Computed values

crystal & space group & case & theory & remark & result & observed \\
\hline
AlB$_3$N$_4$ & Cm, no. 8 & -0.8% uniaxial strain along [100] & HSE06+BSE & - & E$_b$ (lowest direct exciton) 0.377 eV; energy of the first bright exciton 4.029 eV; refractive index n at 589 nm with electron-hole interaction 2.286 & - \\
ZrLi$_2$Cl$_6$ & R-3, no. 148 & - & HSE06+BSE & - & E$_b$ (lowest direct exciton) 1.696 eV; energy of the first bright exciton 3.581 eV; refractive index n at 589 nm with electron-hole interaction 2.009 & - \\
KCO2H & Cmcm & +2% biaxial strain in the (100) plane & HSE06+BSE & - & E$_b$ (lowest direct exciton) 3.732 eV; energy of the first bright exciton 5.187 eV & - \\
zinc-blende BeS & F-43m, no. 216 & +1% uniaxial strain along [110] & HSE06+BSE & - & E$_b$ (lowest direct exciton) 0.337 eV; energy of the first bright exciton 6.307 eV; refractive index n at 589 nm with electron-hole interaction 2.497 & - \\
AlCaSiH & P3m1, no. 156 & (11-20) slab, 4.1 Å film & HSE06+BSE & - & E$_b$ (lowest direct exciton) 0.779 eV; energy of the first bright exciton 0.730 eV & - \\
M-type LuTaO4 & C2/c & - & HSE06+BSE & doubtful & E$_b$ (lowest direct exciton) 0.809 eV; energy of the first bright exciton 5.379 eV; refractive index n at 589 nm with electron-hole interaction 2.182 & - \\
cubic ZrMgF$_6$ & - & - & HSE06+BSE & - & E$_b$ (lowest direct exciton) 3.649 eV; energy of the first bright exciton 6.615 eV; refractive index n at 589 nm with electron-hole interaction 1.462 & - \\
CdSiF$_6$ & Fm-3m, no. 225 & at 16 GPa & HSE06+BSE & - & E$_b$ (lowest direct exciton) 2.065 eV; refractive index n at 589 nm with electron-hole interaction 1.428 & - \\
Li2O & Fm-3m & +2.4% uniaxial strain along [110] & HSE06+BSE & - & E$_b$ (lowest direct exciton) 0.955 eV; energy of the first bright exciton 6.015 eV; refractive index n at 589 nm with electron-hole interaction 1.837 & unstrained Li2O (Fm-3m): refractive index = 1.644 (at 589.3 nm, 293 K) \\
RbCdSbCl6 & P312 & +2.4% biaxial strain in the (0001) plane, other dimensions held & HSE06+BSE & - & E$_b$ (lowest direct exciton) 1.022 eV; energy of the first bright exciton 3.309 eV; refractive index n at 589 nm with electron-hole interaction 2.042 & - \\
C4H6O2 & Fdd2 & - & HSE06+BSE & - & E$_b$ (lowest direct exciton) 2.468 eV; refractive index n at 589 nm with electron-hole interaction 1.618 & - \\
HfFr$_2$H$_6$ & P-3m1, no. 164 & - & HSE06+BSE & - & E$_b$ (lowest direct exciton) 1.507 eV; energy of the first bright exciton 1.824 eV & - \\
moganite (SiO$_2$) & - & - & HSE06+BSE & - & E$_b$ (lowest direct exciton) 1.106 eV; refractive index n at 589 nm with electron-hole interaction 1.603 & SiO2 (quartz, P3121): refractive index = 1.5442 (at 589 nm, 293 K); SiO2 (α-quartz, P3121): exciton binding energy = 0.6 eV (single crystal, approximate, absorption edge minus first exciton peak) \\
C$_6$N$_4$ & P2$_1$/c, no. 14 & - & HSE06+BSE & - & E$_b$ (lowest direct exciton) 0.959 eV; energy of the first bright exciton 2.456 eV & - \\
ordered Ba$_{0.5}$Ca$_{0.5}$SO$_4$ & R-3, no. 148 & - & HSE06+BSE & - & E$_b$ (lowest direct exciton) 1.067 eV; refractive index n at 589 nm with electron-hole interaction 1.704 & - \\
Ge3H12AlN & R3m & - & G0W0+BSE & - & E$_b$ (lowest direct exciton) 0.951 eV; energy of the first bright exciton 6.223 eV; refractive index n at 589 nm with electron-hole interaction 1.785 & - \\